Simulation summary

K4Po3 (P63/mmc) / r²SCAN+rVV10 / cell volume V 639.7 Å³ / number of atoms in the cell 14
Li2NiMnO4 (P1) / DFT (PBE) / unit-cell volume (Z = 2) 137.8 Å³ / volume per atom 8.610 Å³
Zn2STe (I-42d) / DFT (PBEsol) / unit cell volume 370.9 Å³ / number of formula units Z 4 / volume per atom 23.18 Å³
Pd5AgTe (P4/mmm) / DFT (r2SCAN) / unit-cell volume (Z = 1) 120.1 Å³
HfZr2TiN4 (Pmm2) / DFT (r2SCAN) / volume of the unit cell 90.86 Å³ / number of formula units Z 1
ZnSb (P21/c) / r²SCAN+rVV10 / conventional cell volume (Z = 4) 201.1 Å³
Na2ZnSiSe4 (I-4) / DFT (LDA) / volume of the unit cell 388.0 Å³ / number of atoms in the cell 16
ZrSc2Fe3Pt6 (C2/m) / hybrid DFT (HSE06) / volume of the unit cell 376.2 Å³ / number of formula units Z 2